Simulation summary

When Al1 Co1 Cu1 Ta1 (space group F-43m) is calculated with r²SCAN, the imaginary part of the interband dielectric function at 0.5 eV is 38, the imaginary part of the interband dielectric function at 0.75 eV is 23, the imaginary part of the interband dielectric function at 1 eV is 36, the imaginary part of the interband dielectric function at 1.25 eV is 49, the imaginary part of the interband dielectric function at 1.5 eV is 36 and the imaginary part of the interband dielectric function at 2 eV is 28.
When C1 Mg1 Sn1 Y2 (space group P4/mmm) is calculated with r²SCAN, the imaginary part of the interband dielectric function at 3 eV is 14 and the imaginary part of the interband dielectric function at 5 eV is 7.0.
When Ga1 La3 Mg2 (space group Cmmm) is calculated with r²SCAN, the imaginary part of the interband dielectric function at 0.5 eV is 52, the imaginary part of the interband dielectric function at 0.75 eV is 30, the imaginary part of the interband dielectric function at 1 eV is 36, the imaginary part of the interband dielectric function at 1.25 eV is 41, the imaginary part of the interband dielectric function at 1.5 eV is 31 and the imaginary part of the interband dielectric function at 2 eV is 21.
When Sr3Pt8Ga (space group R3m) is calculated with r²SCAN, the imaginary part of the interband dielectric function at 0.5 eV is 58, the imaginary part of the interband dielectric function at 0.75 eV is 33, the imaginary part of the interband dielectric function at 1 eV is 25, the imaginary part of the interband dielectric function at 1.25 eV is 28, the imaginary part of the interband dielectric function at 1.5 eV is 24 and the imaginary part of the interband dielectric function at 2 eV is 22.
When As1 Mg2 Ni3 (space group P63/mmc) is calculated with r²SCAN, the imaginary part of the interband dielectric function at 0.5 eV is 82, the imaginary part of the interband dielectric function at 0.75 eV is 50, the imaginary part of the interband dielectric function at 1 eV is 46, the imaginary part of the interband dielectric function at 1.25 eV is 27, the imaginary part of the interband dielectric function at 1.5 eV is 21 and the imaginary part of the interband dielectric function at 2 eV is 15.
When Pd5 Sb1 Zr1 (space group P4/mmm) is calculated with r²SCAN, the imaginary part of the interband dielectric function at 3 eV is 15 and the imaginary part of the interband dielectric function at 5 eV is 8.1.
When CoRh2Ga3 (space group P4/mmm) is calculated with r²SCAN, the imaginary part of the interband dielectric function at 3 eV is 12 and the imaginary part of the interband dielectric function at 5 eV is 6.1.
We ran r²SCAN on Ca3 Rh1 Sr1 (space group Pm-3m) and found that its imaginary part of the interband dielectric function at 0.5 eV is 27, its imaginary part of the interband dielectric function at 0.75 eV is 25, its imaginary part of the interband dielectric function at 1 eV is 25, its imaginary part of the interband dielectric function at 1.25 eV is 18, its imaginary part of the interband dielectric function at 1.5 eV is 15 and its imaginary part of the interband dielectric function at 2 eV is 9.2.
When Ba2Zn5Ge3 (space group Ibam) is calculated with r²SCAN, the imaginary part of the interband dielectric function at 3 eV is 17 and the imaginary part of the interband dielectric function at 5 eV is 6.9.
We ran r²SCAN on Rh1 Sc2 Si2 (space group P4/mbm) and found that its imaginary part of the interband dielectric function at 0.5 eV is 31, its imaginary part of the interband dielectric function at 0.75 eV is 23, its imaginary part of the interband dielectric function at 1 eV is 19, its imaginary part of the interband dielectric function at 1.25 eV is 16, its imaginary part of the interband dielectric function at 1.5 eV is 16 and its imaginary part of the interband dielectric function at 2 eV is 15.
When B2 Co1 Cr2 (space group Cmmm) is calculated with r²SCAN, the imaginary part of the interband dielectric function at 0.5 eV is 34, the imaginary part of the interband dielectric function at 0.75 eV is 35, the imaginary part of the interband dielectric function at 1 eV is 36, the imaginary part of the interband dielectric function at 1.25 eV is 31, the imaginary part of the interband dielectric function at 1.5 eV is 26 and the imaginary part of the interband dielectric function at 2 eV is 24.
We ran r²SCAN on Cu2 Ni1 Y1 Zn1 (space group Imm2) and found that its imaginary part of the interband dielectric function at 3 eV is 10 and its imaginary part of the interband dielectric function at 5 eV is 5.1.
We ran r2SCAN+rVV10 on Bi3 Te1 (space group Pmm2) and found that its imaginary part of the interband dielectric function at 0.5 eV is 96, its imaginary part of the interband dielectric function at 0.75 eV is 122, its imaginary part of the interband dielectric function at 1 eV is 86, its imaginary part of the interband dielectric function at 1.25 eV is 41, its imaginary part of the interband dielectric function at 1.5 eV is 21 and its imaginary part of the interband dielectric function at 2 eV is 9.6.
We ran r²SCAN on La2MgIn9 (space group P4/mmm) and found that its imaginary part of the interband dielectric function at 3 eV is 8.8 and its imaginary part of the interband dielectric function at 5 eV is 4.3.
We ran r²SCAN on V2CP MAX phase (space group P63/mmc) and found that its imaginary part of the interband dielectric function at 0.5 eV is 34, its imaginary part of the interband dielectric function at 0.75 eV is 32, its imaginary part of the interband dielectric function at 1 eV is 44, its imaginary part of the interband dielectric function at 1.25 eV is 39, its imaginary part of the interband dielectric function at 1.5 eV is 28 and its imaginary part of the interband dielectric function at 2 eV is 20.
We ran r²SCAN on C2 N2 O1 Sc6 (space group C2/m) and found that its imaginary part of the interband dielectric function at 3 eV is 6.5 and its imaginary part of the interband dielectric function at 5 eV is 7.9.